When orthorhombic Ni2Ca3O7 (space group Cmc2_1, orthorhombic) is calculated with r²SCAN+U, the root-mean-square displacement of Ca along one axis at 298 K is 0.084 angstrom, the root-mean-square displacement of Ni along one axis at 298 K is 0.060 angstrom and the root-mean-square displacement of O along one axis at 298 K is 0.089 angstrom.
We ran r²SCAN on tetragonal Zn2BaSi2 (space group I4/mmm, tetragonal) and found that its root-mean-square displacement of Ba along one axis at 298 K is 0.087 angstrom, its root-mean-square displacement of Zn along one axis at 298 K is 0.102 angstrom and its root-mean-square displacement of Si along one axis at 298 K is 0.086 angstrom.
We ran r²SCAN on orthorhombic AgRb2BrF8 (space group Immm, orthorhombic) and found that its root-mean-square displacement of Rb along one axis at 298 K is 0.152 angstrom, its root-mean-square displacement of Ag along one axis at 298 K is 0.126 angstrom, its root-mean-square displacement of Br along one axis at 298 K is 0.124 angstrom and its root-mean-square displacement of F along one axis at 298 K is 0.175 angstrom.
We ran r²SCAN+rVV10 on monoclinic CuLaBaTe3 (space group P2_1/m, monoclinic) and found that its root-mean-square displacement of Ba along one axis at 298 K is 0.116 angstrom, its root-mean-square displacement of La along one axis at 298 K is 0.106 angstrom, its root-mean-square displacement of Cu along one axis at 298 K is 0.216 angstrom and its root-mean-square displacement of Te along one axis at 298 K is 0.126 angstrom.
We ran r²SCAN on trigonal ZnCdSeS (space group P3m1, trigonal) and found that its root-mean-square displacement of Cd along one axis at 298 K is 0.137 angstrom, its root-mean-square displacement of Zn along one axis at 298 K is 0.119 angstrom, its root-mean-square displacement of Se along one axis at 298 K is 0.120 angstrom and its root-mean-square displacement of S along one axis at 298 K is 0.102 angstrom.
We ran r²SCAN on orthorhombic IrRu3O8 (space group Immm, orthorhombic) and found that its root-mean-square displacement of Ru along one axis at 298 K is 0.047 angstrom, its root-mean-square displacement of Ir along one axis at 298 K is 0.044 angstrom and its root-mean-square displacement of O along one axis at 298 K is 0.063 angstrom.
We ran r²SCAN+U+rVV10 on orthorhombic dichromium pentoxide (Cr2O5) (space group Pmmn, orthorhombic) and found that its root-mean-square displacement of Cr along one axis at 298 K is 0.085 angstrom and its root-mean-square displacement of O along one axis at 298 K is 0.114 angstrom.
When monoclinic LiCsF2 (space group C2/c, monoclinic) is calculated with r²SCAN, the root-mean-square displacement of Cs along one axis at 298 K is 0.144 angstrom, the root-mean-square displacement of Li along one axis at 298 K is 0.133 angstrom and the root-mean-square displacement of F along one axis at 298 K is 0.156 angstrom.
When SrZr4N6 (space group Cmcm) is calculated with r²SCAN, the root-mean-square displacement of Sr along one axis at 298 K is 0.070 angstrom, the root-mean-square displacement of Zr along one axis at 298 K is 0.059 angstrom and the root-mean-square displacement of N along one axis at 298 K is 0.068 angstrom.
We ran r²SCAN on IrPTe (space group P213) and found that its root-mean-square displacement of Ir along one axis at 298 K is 0.050 angstrom, its root-mean-square displacement of P along one axis at 298 K is 0.058 angstrom and its root-mean-square displacement of Te along one axis at 298 K is 0.054 angstrom.
We ran r²SCAN+U on monoclinic MnBaP2O7 (space group P2_1/c, monoclinic) and found that its root-mean-square displacement of Ba along one axis at 298 K is 0.094 angstrom, its root-mean-square displacement of Mn along one axis at 298 K is 0.093 angstrom, its root-mean-square displacement of P along one axis at 298 K is 0.080 angstrom and its root-mean-square displacement of O along one axis at 298 K is 0.110 angstrom.
When CaMgSn (space group Pnma) is calculated with r²SCAN, the root-mean-square displacement of Ca along one axis at 298 K is 0.108 angstrom, the root-mean-square displacement of Mg along one axis at 298 K is 0.107 angstrom and the root-mean-square displacement of Sn along one axis at 298 K is 0.094 angstrom.
When PbUO4 (space group Pbcm) is calculated with r²SCAN, the root-mean-square displacement of Pb along one axis at 298 K is 0.117 angstrom, the root-mean-square displacement of U along one axis at 298 K is 0.069 angstrom and the root-mean-square displacement of O along one axis at 298 K is 0.113 angstrom.
We ran r²SCAN+rVV10 on trigonal AlSiSe3 (space group P-31m, trigonal) and found that its root-mean-square displacement of Al along one axis at 298 K is 0.109 angstrom, its root-mean-square displacement of Si along one axis at 298 K is 0.097 angstrom and its root-mean-square displacement of Se along one axis at 298 K is 0.100 angstrom.
We ran r²SCAN on orthorhombic barium digermanate (BaGe2O5) (space group Cmce, orthorhombic) and found that its root-mean-square displacement of Ba along one axis at 298 K is 0.080 angstrom, its root-mean-square displacement of Ge along one axis at 298 K is 0.062 angstrom and its root-mean-square displacement of O along one axis at 298 K is 0.077 angstrom.
We ran r²SCAN+U on Sr2AlVO5 (space group Ima2) and found that its root-mean-square displacement of Sr along one axis at 298 K is 0.077 angstrom, its root-mean-square displacement of Al along one axis at 298 K is 0.064 angstrom, its root-mean-square displacement of V along one axis at 298 K is 0.062 angstrom and its root-mean-square displacement of O along one axis at 298 K is 0.083 angstrom.
We ran r²SCAN on Ca2Si (space group Fm-3m) and found that its root-mean-square displacement of Ca along one axis at 298 K is 0.108 angstrom and its root-mean-square displacement of Si along one axis at 298 K is 0.095 angstrom.
We ran r²SCAN on triclinic Gd2B4O9 (space group P-1, triclinic) and found that its root-mean-square displacement of Gd along one axis at 298 K is 0.063 angstrom, its root-mean-square displacement of B along one axis at 298 K is 0.064 angstrom and its root-mean-square displacement of O along one axis at 298 K is 0.071 angstrom.
When YPt2B (space group P6222) is calculated with r²SCAN, the root-mean-square displacement of Y along one axis at 298 K is 0.076 angstrom, the root-mean-square displacement of Pt along one axis at 298 K is 0.077 angstrom and the root-mean-square displacement of B along one axis at 298 K is 0.084 angstrom.
We ran r²SCAN+rVV10 on rhombohedral AlCuP2Se6 (space group R3, rhombohedral) and found that its root-mean-square displacement of Cu along one axis at 298 K is 0.170 angstrom, its root-mean-square displacement of Al along one axis at 298 K is 0.117 angstrom, its root-mean-square displacement of P along one axis at 298 K is 0.104 angstrom and its root-mean-square displacement of Se along one axis at 298 K is 0.117 angstrom.
When monoclinic Fe3Ge2O8 (space group P2_1/c, monoclinic) is calculated with r²SCAN+U, the root-mean-square displacement of Fe along one axis at 298 K is 0.070 angstrom, the root-mean-square displacement of Ge along one axis at 298 K is 0.062 angstrom and the root-mean-square displacement of O along one axis at 298 K is 0.078 angstrom.
When tetragonal gold(I) iodide (AuI) (space group P4_2/ncm, tetragonal) is calculated with r²SCAN+rVV10, the root-mean-square displacement of Au along one axis at 298 K is 0.172 angstrom and the root-mean-square displacement of I along one axis at 298 K is 0.169 angstrom.
We ran r²SCAN on V3B4 (space group Immm) and found that its root-mean-square displacement of V along one axis at 298 K is 0.046 angstrom and its root-mean-square displacement of B along one axis at 298 K is 0.057 angstrom.
We ran r²SCAN on Cs2IrTe3O12 (space group C2/m) and found that its root-mean-square displacement of Cs along one axis at 298 K is 0.119 angstrom, its root-mean-square displacement of Ir along one axis at 298 K is 0.053 angstrom, its root-mean-square displacement of Te along one axis at 298 K is 0.054 angstrom and its root-mean-square displacement of O along one axis at 298 K is 0.093 angstrom.
When orthorhombic Sn2Ta (space group Fddd, orthorhombic) is calculated with r²SCAN, the root-mean-square displacement of Ta along one axis at 298 K is 0.062 angstrom and the root-mean-square displacement of Sn along one axis at 298 K is 0.094 angstrom.
We ran r²SCAN on AgIn5S8 (space group F-43m) and found that its root-mean-square displacement of Ag along one axis at 298 K is 0.138 angstrom, its root-mean-square displacement of In along one axis at 298 K is 0.112 angstrom and its root-mean-square displacement of S along one axis at 298 K is 0.103 angstrom.
We ran r²SCAN on Sr2SnO2S2 (space group C2/m) and found that its root-mean-square displacement of Sr along one axis at 298 K is 0.094 angstrom, its root-mean-square displacement of Sn along one axis at 298 K is 0.087 angstrom, its root-mean-square displacement of O along one axis at 298 K is 0.092 angstrom and its root-mean-square displacement of S along one axis at 298 K is 0.098 angstrom.
We ran r²SCAN on trigonal SnMg2F6 (space group P-31m, trigonal) and found that its root-mean-square displacement of Mg along one axis at 298 K is 0.103 angstrom, its root-mean-square displacement of Sn along one axis at 298 K is 0.109 angstrom and its root-mean-square displacement of F along one axis at 298 K is 0.134 angstrom.
We ran r²SCAN on hexagonal potassium plumbate (K2PbO3) (space group P6_3/mcm, hexagonal) and found that its root-mean-square displacement of K along one axis at 298 K is 0.110 angstrom, its root-mean-square displacement of Pb along one axis at 298 K is 0.077 angstrom and its root-mean-square displacement of O along one axis at 298 K is 0.094 angstrom.
When monoclinic V4Mn2Ba3O14F2 (space group C2/m, monoclinic) is calculated with r²SCAN+U, the root-mean-square displacement of Ba along one axis at 298 K is 0.099 angstrom, the root-mean-square displacement of Mn along one axis at 298 K is 0.091 angstrom, the root-mean-square displacement of V along one axis at 298 K is 0.085 angstrom, the root-mean-square displacement of O along one axis at 298 K is 0.112 angstrom and the root-mean-square displacement of F along one axis at 298 K is 0.107 angstrom.
When rhombohedral strontium nitride (Sr3N2) (space group R-3, rhombohedral) is calculated with r²SCAN, the root-mean-square displacement of Sr along one axis at 298 K is 0.096 angstrom and the root-mean-square displacement of N along one axis at 298 K is 0.108 angstrom.
We ran r²SCAN on cubic ZnMg3S4 (space group P-43m, cubic) and found that its root-mean-square displacement of Mg along one axis at 298 K is 0.109 angstrom, its root-mean-square displacement of Zn along one axis at 298 K is 0.110 angstrom and its root-mean-square displacement of S along one axis at 298 K is 0.101 angstrom.